Simulation summary

At the r²SCAN level, Cr2GaN MAX phase shows a volume of the conventional unit cell of 93.04 Å³ and a number of atoms in the cell of 8.
At the PET-OMat-S (machine-learned potential) level, rhombohedral ordered Cd0.8Zn0.2Se0.4Te0.6 (R3m) shows a volume of the conventional unit cell (hexagonal axes, 30 atoms) of 973.0 Å³.
At the r2SCAN+D4 level, tetragonal ordered Mg0.5Zn0.5F2 (I41md) shows a cell volume (24 atoms) of 266.8 Å³ and a volume per atom of 11.12 Å³.
At the GGA-PBEsol level, tetragonal AuGaNi2 (P4/mmm) shows a cell volume of 51.07 Å³ and a number of formula units Z of 1.
At the GGA-PBE level, hexagonal BCo3ErFe (P6/mmm) shows a cell volume (Z = 2) of 148.0 Å³ and a volume per atom of 12.33 Å³.
At the EAM (force field) level, cubic Ni5Ti (F-43m) shows a volume of the unit cell of 292.6 Å³ and a number of atoms in the cell of 24.
At the GGA-PBEsol level, BaSrSc2Se6 (Cm) shows a conventional cell volume of 560.6 Å³ and a number of atoms in the cell of 20.
At the r²SCAN level, orthorhombic O5RaTe2 (P212121) shows a unit-cell volume of 601.9 Å³, a number of atoms in the cell of 32 and a volume per atom of 18.81 Å³.